Computed values

Y₂In₃Ge₃ [Pmmm, no. 47] | r2SCAN | Y-site Vzz 1.91 ×10²¹ V/m² | Y quadrupolar asymmetry parameter ηQ 0.66